First-principles data

Task: estimate the PW91 result for LaAlSi (P-6m2) (in the unit cell of SrAlSi).
Answer: average electron speed at the Fermi level 4.191 10⁵ m/s